DFT results

r2SCAN gives a (001) slab of Mn2P2Ra (space group I4/mmm) (treated as non-magnetic) a surface ionization potential of 1.13 eV.
HSE06 predicts that the Sb_Si–Cl_i center in elemental silicon (Si) (remark: Sb_Si–Cl_i(+2) is lower with its parts further apart) has a total magnetic moment in charge state +2 of 0 μ_B.